First-principles data

Experiment gives PbUTe2O8 (P21/c) a density of 7.25 g/cm³ (moctezumite, X-ray). We ran r2SCAN+rVV10 on moctezumite (PbUTe2O8) and found that its hull distance is 0.0 meV atom⁻¹, its cohesive energy (E_coh) is 5.02 eV per atom, its volumetric mass density is 7.45 g/cm³ and its E_form (SOC) is -1.917 eV per atom.
When Rb4CdPu3O12 (Im-3m) is calculated with DFT (r2SCAN), the hull distance is 11 meV atom⁻¹, the cohesive energy (E_coh) is 4.81 eV per atom, the volumetric mass density is 7.30 g/cm³ and the E_form (SOC) is -2.481 eV per atom.
When PbFeMo2O8 (C2/m) is calculated with r2SCAN+U, the hull distance is 62 meV atom⁻¹, the volumetric mass density is 4.99 g/cm³ and the E_form (SOC) is -1.778 eV per atom.
We ran r2SCAN+rVV10 on C10H6O4 (P21/c) and found that its hull distance is 351 meV atom⁻¹, its cohesive energy (E_coh) is 5.36 eV per atom and its volumetric mass density is 1.65 g/cm³.
We ran r2SCAN+rVV10 on Fr2Hg3I8 (Cm) and found that its hull distance is 1 meV atom⁻¹, its volumetric mass density is 5.86 g/cm³ and its E_form (SOC) is -0.781 eV per atom.
When ZnPuF5 (C2/c) is calculated with r2SCAN+U, the hull distance is 98 meV atom⁻¹ and the volumetric mass density is 6.08 g/cm³.
When Cs2PrErSe4 (P2/m) is calculated with r2SCAN+rVV10 (remark: 4f levels left out), the hull distance is 10 meV atom⁻¹ and the volumetric mass density is 5.60 g/cm³.
We ran r2SCAN+rVV10 on ordered Sr0.5Ca0.5P (P-62m) and found that its hull distance is 0.0 meV atom⁻¹, its cohesive energy (E_coh) is 4.09 eV per atom and its volumetric mass density is 3.03 g/cm³.
We ran r2SCAN+rVV10 on KTlGe2Cl6 (C2/c) and found that its hull distance is 34 meV atom⁻¹, its cohesive energy (E_coh) is 3.22 eV per atom, its volumetric mass density is 3.46 g/cm³ and its E_form (SOC) is -1.269 eV per atom.
We ran r2SCAN+U on SrMnB2O5 (Pbca) and found that its hull distance is 0.0 meV atom⁻¹ and its volumetric mass density is 3.94 g/cm³.
In experiments on Pb3MgTa2O9 (cubic perovskite, Pm-3m), the density is 9.65 g/cm³ (single crystal). We ran DFT (r2SCAN) on Pb3MgTa2O9 (P-3m1) and found that its hull distance is 37 meV atom⁻¹, its cohesive energy (E_coh) is 5.83 eV per atom, its volumetric mass density is 9.76 g/cm³ and its E_form (SOC) is -2.315 eV per atom.
We ran r2SCAN+rVV10 on Cs2NaTl3Br6 (C2/m) and found that its hull distance is 58 meV atom⁻¹, its cohesive energy (E_coh) is 2.96 eV per atom, its volumetric mass density is 5.09 g/cm³ and its E_form (SOC) is -1.362 eV per atom.
When KBaPS4 (Pnma) is calculated with r2SCAN+rVV10, the hull distance is 0.0 meV atom⁻¹, the cohesive energy (E_coh) is 4.12 eV per atom and the volumetric mass density is 2.91 g/cm³.
We ran r2SCAN+rVV10 on Na2TlReCl8 (P2/m) and found that its hull distance is 78 meV atom⁻¹, its cohesive energy (E_coh) is 3.24 eV per atom, its volumetric mass density is 3.88 g/cm³ and its E_form (SOC) is -1.301 eV per atom.
We ran r2SCAN+rVV10 on C12H10O4 (P-1) and found that its hull distance is 200 meV atom⁻¹, its cohesive energy (E_coh) is 5.21 eV per atom and its volumetric mass density is 1.54 g/cm³.
When LiUN2 (I41/amd) is calculated with DFT (r2SCAN), the hull distance is 0.0 meV atom⁻¹, the cohesive energy (E_coh) is 5.58 eV per atom, the volumetric mass density is 8.49 g/cm³ and the E_form (SOC) is -1.462 eV per atom.
We ran r2SCAN+rVV10 on C15H18N2O2S (P-1) and found that its hull distance is 153 meV atom⁻¹, its cohesive energy (E_coh) is 4.81 eV per atom and its volumetric mass density is 1.36 g/cm³.
We ran r2SCAN+U+rVV10 on WICl3 (C2/c) and found that its hull distance is 117 meV atom⁻¹ and its volumetric mass density is 4.87 g/cm³.
We ran r2SCAN+U on Ca2MnVO6 (P21/m) and found that its hull distance is 65 meV atom⁻¹ and its volumetric mass density is 4.30 g/cm³.
We ran r2SCAN+rVV10 on ordered CsNa0.5Li1.5As (Pm) and found that its hull distance is 28 meV atom⁻¹, its cohesive energy (E_coh) is 2.35 eV per atom and its volumetric mass density is 3.40 g/cm³.
When Ra2VF6 (P21/c) is calculated with r2SCAN+U, the hull distance is 34 meV atom⁻¹, the volumetric mass density is 6.18 g/cm³ and the E_form (SOC) is -3.700 eV per atom.
We ran r2SCAN+rVV10 on C8H16BrCoN4O5 (P21/m) and found that its hull distance is 322 meV atom⁻¹, its cohesive energy (E_coh) is 4.27 eV per atom and its volumetric mass density is 1.89 g/cm³.
In experiments on Ti5O9 (P-1), the density is 4.31 g/cm³ (triclinic, X-ray density). We ran r2SCAN+U on Magnéli phase Ti5O9 and found that its hull distance is 2 meV atom⁻¹ and its volumetric mass density is 4.25 g/cm³.
When CsGa(SO4)2 (P-3) is calculated with DFT (r2SCAN), the hull distance is 0.0 meV atom⁻¹, the cohesive energy (E_coh) is 4.46 eV per atom and the volumetric mass density is 3.67 g/cm³.
We ran r2SCAN+U on Zn2CoTa2O8 (C2/c) and found that its hull distance is 12 meV atom⁻¹, its volumetric mass density is 7.73 g/cm³ and its E_form (SOC) is -2.460 eV per atom.
We ran r2SCAN+rVV10 on TbHICl (R3m) (remark: 4f levels left out) and found that its hull distance is 15 meV atom⁻¹, its volumetric mass density is 5.80 g/cm³ and its E_form (SOC) is -1.746 eV per atom.
Experimentally, CaSeO4 (tetragonal, I41/a) has a density of 3.93 g/cm³. We ran DFT (r2SCAN) on CaSeO4 (Cmcm) and found that its hull distance is 0.0 meV atom⁻¹, its cohesive energy (E_coh) is 4.47 eV per atom and its volumetric mass density is 3.64 g/cm³.
We ran r2SCAN+rVV10 on Cd2PAt (I-42d) and found that its hull distance is 3 meV atom⁻¹, its volumetric mass density is 5.93 g/cm³ and its E_form (SOC) is -0.234 eV per atom.
We ran r2SCAN+rVV10 on C4H14N12O2 (P21/c) and found that its hull distance is 245 meV atom⁻¹, its cohesive energy (E_coh) is 4.11 eV per atom and its volumetric mass density is 1.73 g/cm³.
We ran DFT (r2SCAN) on Y2HgOsO8 (Cmmm) and found that its hull distance is 44 meV atom⁻¹, its cohesive energy (E_coh) is 5.37 eV per atom, its volumetric mass density is 6.91 g/cm³ and its E_form (SOC) is -2.073 eV per atom.
When Sr3Pb3SnS8 (R-3m) is calculated with r2SCAN+rVV10, the hull distance is 52 meV atom⁻¹, the cohesive energy (E_coh) is 4.21 eV per atom, the volumetric mass density is 5.01 g/cm³ and the E_form (SOC) is -1.279 eV per atom.
We ran r2SCAN+rVV10 on C15H13BrN2O (P21) and found that its hull distance is 230 meV atom⁻¹, its cohesive energy (E_coh) is 5.07 eV per atom and its volumetric mass density is 1.61 g/cm³.